Calculated properties

Compound	Symmetry	Functional	Width of the Fermi-level window between the doping limits [eV]
ordered GeSe0.75S0.25	No. 31	derived from HSE06, and from the study of doping limits (r²SCAN, against HSE06's band edges)	0.47
HgCu2GeTeSe3	No. 8	derived from HSE06, and from the study of doping limits (r²SCAN+rVV10, against HSE06's band edges)	0.56